DFT results

r²SCAN+U predicts that VNb₄CaO₁₂ [No. 1] has a maximum magnetic moment on an individual atom of 2.12 μB, a saturation magnetisation μ_0M_s of 0.00 T and an energy of the lowest non-ferromagnetic order relative to the ferromagnetic state of -4 meV per magnetic atom.

r²SCAN predicts that CoMn₂Si₃ [No. 143] (remark: the magnetic order is undecided) has a maximum magnetic moment on an individual atom of 2.33 μB, a saturation magnetisation μ_0M_s of 0.69 T, an abs(P(E_F)) of 63 % and an energy of the lowest non-ferromagnetic order relative to the ferromagnetic state of 2 meV per magnetic atom.